DFT results

Formula, Symmetry, System, Theory, Result
monoclinic Ca3MgCu3, P2_1/m, -, r²SCAN, ⟨V_Bader⟩(Ca) 20.9 Å3; ⟨V_Bader⟩(Mg) 10.5 Å3; ⟨V_Bader⟩(Cu) 33.8 Å3
monoclinic La2W3O12, C2/c, "(010) surface plane, 4 O termination above 2 O, from the bulk band edges", r²SCAN, surface electron affinity 3.51 eV
Sc3TiZn4, P4/mmm, -, r²SCAN, V_zz at the Ti nucleus -0.92 ×10²¹ V/m²; electric field gradient asymmetry η at the titanium nucleus 0.98; magnitude of C_Q(Ti) 5.52 MHz; highest NQR transition frequency for Ti 1.06 MHz
tetragonal ordered Mg0.5Cd0.5Se, P4/mmm, -, HISS, theoretical electronic band gap 0.73 eV